DFT results

r2SCAN+U predicts that FeTi2O2(PO4)2 [P2_1/c] (at a temperature of 600 K) has a κ_ph of 2.3 W/mK, a k_L (no isotope scattering) of 2.3 W/mK, a lattice contribution to the thermal conductivity with 100 nm grains of 2.2 W/mK, a phonon thermal diffusivity of 0.75 mm²/s, a constant-volume heat capacity of 3.10 MJ/(m³ K) and a heat-capacity-weighted relative anharmonic linewidth (% of phonon frequency) of 4.7.